Simulation summary

Within band alignment in G0W0 (on r²SCAN's bands), Li2TeO4 (1 0 0) (space group P4_122, #91) is found to have a G0W0 ionization potential of the most stable surface of 8.48 eV and a depth of the G0W0 quasiparticle conduction band edge below the vacuum level of 2.88 eV.

AgHgI2 (space group P-1, #2) was studied in r²SCAN+rVV10, where its stiffness coefficient c11 equals 31.4 GPa, its stiffness coefficient c12 equals 15.3 GPa, its stiffness coefficient c13 equals 17.6 GPa, its stiffness coefficient c22 equals 20.3 GPa, its stiffness coefficient c23 equals 12.5 GPa and its stiffness coefficient c33 equals 25.4 GPa.

Electrons in MoNiP2 (space group P63/mmc) was studied in r²SCAN+SOC (remark: The undoped crystal's own electrons and holes change the coefficient by 10 μV/K or more up to 10²¹ per cm³ at 300 K, up to 10²¹ at 600 K and up to 10²¹ at 900 K, and the second set's often at heavier doping and lower temperature too. Those values hang on the overlap, and on giving electrons and holes the same relaxation time. r2SCAN can close a real gap. HSE06 gives these bands no gap), where its thermoelectric power (TEP) at 900 K with doping of 1e+20 per cubic centimetre equals -5 uV/K.

The complex formed by a B substitutional on Mg and a Sc substitutional on Mg in MgO was studied in HSE06, where its E_b for p-type limit, E_F = E_v (isolated defects minus complex) equals 0.11 eV, its E_b for E_F = E_v + E_g/2 (isolated defects minus complex) equals 0.11 eV and its E_b for neutral defects (isolated defects minus complex) equals 0.95 eV.